First-principles data

## Y3Ni6Si2 [Im-3m]
r2SCAN results
EFG tensor eigenvalue V_zz for Y: 6.20 ×10²¹ V/m²
yttrium electric field gradient (EFG) asymmetry parameter: 0.00
EFG tensor eigenvalue V_zz for Ni: 1.82 ×10²¹ V/m²
nickel electric field gradient (EFG) asymmetry parameter: 0.26
absolute value of the nuclear quadrupole coupling constant of nickel: 7.13 MHz
highest Ni NQR frequency: 3.60 MHz

## CsNa₂LaBr₆ [R3, no. 146]
PET-OMat-S (machine-learned potential) results
elastic stiffness coefficient c44: 5.06 GPa
isotropic Poisson ratio (VRH): 0.317
longitudinal sound velocity v_l (polycrystalline): 2.249 km s⁻¹
isotropic aggregate V_S: 1.163 km s⁻¹
Θ_D (elastic): 115.2 K

## LaAsS [Pnma, no. 62], holes in the valence band
HSE06 + SOC results
absolute Seebeck coefficient S(T = 600 K) at doping level N = 1e+18 cm⁻³: -12 μV/K
absolute Seebeck coefficient S(T = 600 K) at doping level N = 1e+19 cm⁻³: 91 μV/K
absolute Seebeck coefficient S(T = 600 K) at doping level N = 1e+20 cm⁻³: 62 μV/K

## caesium iodate [R3m, no. 160]
revPBE+D3 results
formation energy from the elements: -0.95 eV/atom
lab value: CsIO3 (phase not stated): formation enthalpy = -525.9 kJ/mol (298 K)

## α-trilithium borate
r2SCAN results
one-dimensional rms displacement of Li atoms at 298 K: 0.106 angstrom
one-dimensional rms displacement of B atoms at 298 K: 0.077 angstrom
one-dimensional rms displacement of O atoms at 298 K: 0.088 angstrom

## Nb₂Ag [I4/mcm, no. 140]
AM05 results
remark: doubtful: the average over energy may be far from the value at the Fermi level itself, and can even change the other way
density of states within about 0.2 eV of the Fermi energy: 1.166 states/eV per atom

## La₆Sn₃O₂ [I4/mmm, no. 139]
PBEsol + SOC results
highest phonon energy ħω_max: 41 meV

## KSmPdO₃ [C2/m, no. 12]
r2SCAN results
√⟨u_a²⟩ of Pd at 298 K: 0.062 angstrom
rms displacement of Pd along the b axis at 298 K: 0.056 angstrom
root mean square atomic displacement (Pd, ∥ c, 298 K): 0.084 angstrom
√⟨u_a²⟩ of O at 298 K: 0.083 angstrom
rms displacement of O along the b axis at 298 K: 0.081 angstrom
root mean square atomic displacement (O, ∥ c, 298 K): 0.109 angstrom

## BaCu₂InS₄ [I4̄2m, no. 121]
r2SCAN results
lattice constant a: 6.541 angstrom
lattice constant c: 8.337 angstrom

## Mg4RhAg [P4/mmm], at 3 GPa
r2SCAN results
density of states within about 0.2 eV of the Fermi energy: 0.265 states/eV per atom

## Rb2AsPS4 [P1]
optPBE-vdW results
calculated band gap E_g: 1.65 eV

## cubic sodium bromide (100) deposited on trigonal barium magnesium niobate (011̄1)
r2SCAN+rVV10 results
ideal work of separation (W_sep): 0.977 J/m^2
shortest film–substrate distance: 2.65 angstrom
interface dipole barrier: 0.712 eV

## Ti2IBr2Cl [Pmn21]
r2SCAN+U+rVV10 results
net magnetic moment μ: 0.00 μ_B/atom

## RuSi₄P₄ [P1, no. 1], O at the P position (O_P), 1a (0.77, 0.64, 0.56)
r2SCAN with HSE06 band edges results
remark: further charges may be stable
ZPL position for hole capture by a center of charge -1: 1.48 eV
relaxation energy for hole capture in charge state -1: 0.87 eV
mean energy of the phonons coupled to hole capture by a centre of charge -1: 14 meV
lower-bound Huang-Rhys factor for capture of a hole by the defect with charge -1: 62.5
classical hole capture barrier (q = -1): 0.11 eV
photoluminescence peak energy for radiative recombination of a valence-band hole with the defect in charge state -1: 0.61 eV

## YLuS₃ [Cmcm, no. 63]
PET-MAD-S 1.6 (machine-learned potential) results
formation energy from the elements: -2.39 eV/atom

## AuSbS₂ [R3̄m, no. 166]
HSE06 results
calculated direct band gap: 2.34 eV
calculated E_g^SOC: 0.88 eV
calculated minimum direct band gap with spin-orbit coupling: 2.28 eV

## YHf₂In₄ [I4/mmm, no. 139]
r2SCAN results
imaginary dielectric function ε_2 (interband only) at 3 eV: 13
imaginary dielectric function ε_2 (interband only) at 5 eV: 11

## Pt2Ni3Al5 [P4/mmm], neutral Ni vacancy (14-fold site), 40-atom cell, from the pure elements
r2SCAN+rVV10 results
remark: doubtful: it includes the strain energy of another functional's geometry
defect formation enthalpy ΔH_f: 1.16 eV

## RbTl₂MnI₆ [P1, no. 1]
r2SCAN+U+rVV10 results
unscreened plasma frequency: 0.27 eV
rms band velocity at the Fermi level: 1.02 ×10⁵ m/s
resistivity–mean free path product (ρλ): 729 ×10⁻¹⁶ Ω m²
plasma frequency along the direction where it is lowest: 0.20 eV
maximum plasma energy ħω_p: 0.33 eV
product of bulk resistivity and mean free path (ρ_0λ) along the optimal axis: 544 ×10⁻¹⁶ Ω m²

## Pt7Sb [Fm-3m]
r2SCAN results
orbital-resolved DOS at E_F for Pt 5d (eV⁻¹ per Pt atom): 1.25
orbital-resolved DOS at E_F for Sb 5s (eV⁻¹ per Sb atom): 0.047
orbital-resolved DOS at E_F for Sb 5p (eV⁻¹ per Sb atom): 0.22

## Rb₃Sb₂Br₉ [P3̄m1, no. 164], holes in the valence band
r2SCAN + SOC results
absolute Seebeck coefficient S(T = 300 K) at doping level N = 1e+18 cm⁻³: 539 μV/K
absolute Seebeck coefficient S(T = 300 K) at doping level N = 1e+19 cm⁻³: 340 μV/K
absolute Seebeck coefficient S(T = 300 K) at doping level N = 1e+20 cm⁻³: 146 μV/K
absolute Seebeck coefficient S(T = 300 K) at doping level N = 1e+21 cm⁻³: 27 μV/K

## CaInSn [P63/mmc]
SG4 results
density of states within about 0.2 eV of the Fermi energy: 0.365 states/eV per atom

## orthorhombic scandium aluminate (110) deposited on monoclinic nickel tungstate (010)
r2SCAN+rVV10 results
ideal work of separation (W_sep): 1.44 J/m^2
shortest film–substrate distance: 1.99 angstrom
interface dipole barrier: 0.27 eV

## TaNiB₂ [Pnma, no. 62], holes in the valence band
r2SCAN + SOC results
remark: The undoped crystal's own electrons and holes change the coefficient by 10 μV/K or more up to 10²¹ per cm³ at 300 K, up to 10²¹ at 600 K and up to 10²¹ at 900 K, and the second set's often at heavier doping and lower temperature too. Those values hang on the overlap, and on giving electrons and holes the same relaxation time. r2SCAN can close a real gap. HSE06 gives these bands no gap
absolute Seebeck coefficient S(T = 600 K) at doping level N = 1e+18 cm⁻³: 2 μV/K
absolute Seebeck coefficient S(T = 600 K) at doping level N = 1e+19 cm⁻³: 2 μV/K
absolute Seebeck coefficient S(T = 600 K) at doping level N = 1e+20 cm⁻³: 2 μV/K
absolute Seebeck coefficient S(T = 600 K) at doping level N = 1e+21 cm⁻³: 5 μV/K

## BaScTe2F [P4/mmm]
r2SCAN + SOC results
r2SCAN band gap with spin-orbit coupling: 0.46 eV

## Cd₂PdNpO₆ [C2/m, no. 12]
r2SCAN results
net magnetic moment μ: 0.10 μ_B/atom

## La₆SiSb₂Te₃ [C2/m, no. 12]
r2SCAN+rVV10 results
n(La 5d) per atom summed over filled states: 2.0
n(La 4f) per atom summed over filled states: 0.2
occupied La 4f band center relative to the Fermi level: -1.99 eV
n(Si 3p) per atom summed over filled states: 3.1
occupied Si 3p band center relative to the Fermi level: -1.36 eV
n(Sb 5s) per atom summed over filled states: 1.5

## Nb₂Mn₃Pd [P6₃/mmc, no. 194]
r2SCAN results
mean atomic volume: 13.6 Å^3/atom

## TiCo₂IrSi₅ [P3m1, no. 156]
PBEsol results
mean atomic volume: 13.9 Å^3/atom

## Mg₂Mn₂Ta₂O₉ [P3̄c1, no. 165]
r2SCAN+U shifted to the HSE06 gap results
optical absorption edge at 1 μm⁻¹ (direct transitions only): 4.63 eV
calculated absorption onset energy minus bandgap: 0.32 eV
optical absorption edge at 10 μm⁻¹ (direct transitions only): 4.75 eV
absorption coefficient at 589 nm from direct transitions: 0.00 per μm
ideal PCE at 0.5 μm absorber thickness (direct transitions only): 0.0 %

## (112̄0)-oriented IrRh₂Pt surface [R3̄m, no. 166], thickness t = 4.1 Å
HSE12s results
remark: doubtful: it includes the strain energy of another functional's geometry
surface energy per unit area: 2.54 J/m^2

## BaMg₂Si₂ [I4/mmm, no. 139]
r2SCAN + SOC results
remark: The undoped crystal's own electrons and holes change the coefficient by 10 μV/K or more up to 10²¹ per cm³ at 300 K, up to 10²¹ at 600 K and up to 10²¹ at 900 K, and the second set's often at heavier doping and lower temperature too. Those values, of which some even have their sign reversed, hang on the overlap, and on giving electrons and holes the same relaxation time. r2SCAN can close a real gap. HSE06 gives these bands no gap
S (undoped, τ ∝ 1/DOS, 300 K): 9 μV/K
S (undoped, τ ∝ 1/DOS, 600 K): 15 μV/K
S (undoped, τ ∝ 1/DOS, 900 K): 18 μV/K